First-principles data

PET-OMat-S (machine-learned potential) gives rhombohedral AlPdSr2 [R3m] a conventional cell volume (hexagonal axes) of 417.7 Å³ and a number of formula units Z of 3. r2SCAN meta-GGA predicts that ZnIn2SiN4 [Pmn21] has a cell volume of 203.8 Å³, a number of atoms in the cell of 16 and a volume per atom of 12.74 Å³.